tetragonal calcium aluminum zirconium oxide (CaAl₂ZrO₆) (P4/mmm) by GGA-PBEsol => conventional cell volume (Z = 1) 97.36 Å³
cubic Ru-Rh-Zn-Sn compound RuRhZnSn (F-43m) by PET-OMAD-S (machine-learned potential) => conventional cell volume (Z = 4) 234.5 Å³